AlGa2InAs4 (P-42m, No. 111) | PBEsol+D3(BJ) | unit cell volume 186.6 Å³ | number of atoms in the cell 8
VAgSrTe3 (P2_1/m, No. 11) | r2SCAN+rVV10 | unit cell volume (12 atoms) 328.3 Å³ | volume per atom 27.36 Å³